Simulation summary

1. Fdd2 PtF4(110) on I41/a SrWO4(101): r²SCAN+rVV10 ideal work of separation (W<sub>sep</sub>) 1.26 J/m2, shortest film–substrate distance 1.96 Å, dipole potential step across the interface 2.48 eV
2. Nb<sub>12</sub>IrSn<sub>3</sub> in Pmmm, no. 47: DFT-r2SCAN DOS at the Fermi level 0.84 per eV per atom
3. Pt<sub>4</sub>Au<sub>5</sub> in I4/mmm, no. 139: DFT-r2SCAN bulk elastic modulus 198 GPa
4. Mg2NiCu in Fm-3m: DFT-PBEsol volume per atom 14.3 Å^3/atom
5. ZrAu6Zn in C2/m: DFT-r2SCAN bulk elastic modulus 148 GPa
6. MgO in Fm-3m, vacancy of Mg next to interstitial H: DFT-HSE06 metastable (2−/3−) level relative to the valence band maximum 5.94 eV, metastable (2−/3−) level's depth below the conduction band minimum 0.60 eV
7. monoclinic Gd<sub>2</sub>O<sub>3</sub>, (100) facet, terminated by GdO over O, from the bulk band edges: DFT-HSE06 surface ionization energy 5.16 eV
8. BaCa2(CO3)2F2 in Cmcm, O on F's site: r²SCAN with HSE06 band edges number of singly occupied orbitals in the +1 charge state 0.00, number of singly occupied orbitals in the 0 charge state 1, number of singly occupied orbitals in the -1 charge state 0.00
9. P63mc MgTe(10-10) on P41212 TeO2(100): r²SCAN+rVV10 ideal work of separation (W<sub>sep</sub>) 1.05 J/m2, shortest film–substrate distance 2.01 Å, dipole potential step across the interface 1.32 eV
10. cubic ErSb(100) on a monoclinic Ni<sub>3</sub>Sn<sub>4</sub>(001) substrate: r²SCAN+rVV10 ideal work of separation (W<sub>sep</sub>) 1.25 J/m2, shortest film–substrate distance 2.60 Å, interfacial contact potential -0.30 eV
11. TeO<sub>2</sub> in C2/c, no. 15, chromium substitutional on tellurium: r²SCAN+rVV10 with HSE06 band edges ZPL position for electron capture by a center of charge 0 2.23 eV, reorganisation energy λ for electron capture by a centre of charge 0 1.19 eV, mean energy of the phonons coupled to electron capture by a center of charge 0 65 meV, lower limit of the Huang-Rhys parameter for electron capture at q = 0 18.3, classical NMP barrier (e⁻ capture, initial charge state 0) 0.23 eV, emission peak energy for radiative electron capture in charge state 0 1.04 eV
12. Mg<sub>3</sub>Nb<sub>2</sub>O<sub>8</sub> in Cmce, no. 64, interstitial hydrogen atom: r²SCAN with HSE06 band edges PL FWHM (300 K, hole capture, initial charge 0) 0.70 eV
13. CsMgZnBO<sub>3</sub>Br<sub>2</sub> in R3, no. 146: DFT-PBEsol (remark: without LO-TO splitting) highest phonon wavenumber at q = 0 (without LO–TO splitting) 1244 cm^-1
14. Mg<sub>2</sub>PtZn in P4/mmm, no. 123: DFT-HSE06 bulk elastic modulus 90 GPa
15. KSrTi<sub>2</sub>O<sub>6</sub> in P4/mmm, no. 123: DFT-r2SCAN formation enthalpy -2.96 eV per atom
16. CsVO3 in Pbcm, at 300 K: DFT-r2SCAN volumetric heat capacity at constant volume 1.65 MJ/(m³ K)
17. Cu(BF<sub>4</sub>)F in C2/c, no. 15: r²SCAN and HSE06 static relative permittivity 4.1
18. NaAg<sub>2</sub>AlF<sub>6</sub> in Fm-3m, no. 225, at 6 gigapascals: DFT (LDA) m<sub>e</sub>* 0.42 mₑ
19. Rb<sub>2</sub>KTl<sub>3</sub>Br<sub>6</sub> in C2/m, no. 12: r²SCAN+rVV10 electron effective mass m<sub>n</sub>* (density of states) 0.46 mₑ, effective conduction band density of states (300 K) 7.7e+18 cm⁻³, energy difference between the first and second conduction bands 0.47 eV, m<sub>h</sub>* 4.4 mₑ, valence-band density-of-states effective mass 4.6 mₑ, valence-band effective DOS at 300 K 2.5e+20 cm⁻³
20. rhombohedral K₃PbCe₃S₈ in R-3m: r²SCAN+rVV10 formation enthalpy -1.78 eV per atom
21. Na<sub>2</sub>Zn<sub>2</sub>O<sub>3</sub> in P2<sub>1</sub>/c, no. 14, hole carriers: r²SCAN + SOC maximum power factor per unit relaxation time (PF/τ) for Seebeck magnitudes ≥ 100 μV/K at 300 K 6.1 ×10¹⁰ W/(m K² s)
22. AgAl<sub>5</sub>S<sub>8</sub> in R-3m, no. 166: DFT-HSE06 computed E<sub>g</sub> 2.13 eV
23. Ag<sub>8</sub>In<sub>3</sub> in C2/m, no. 12: DFT-r2SCAN total magnetic moment per atom 0.00 μB per atom
24. La<sub>3</sub>N<sub>2</sub>Cl in P6<sub>3</sub>/mmc, no. 194: DFT-r2SCAN number of electrons in occupied 5d states per La atom 1.7, occupied La 5d band center relative to the Fermi level -2.65 eV, number of electrons in occupied 4f states per La atom 0.2, occupied La 4f band center relative to the Fermi level -2.72 eV, number of electrons in occupied 2p states per N atom 3.9, occupied N 2p band center relative to the Fermi level -3.32 eV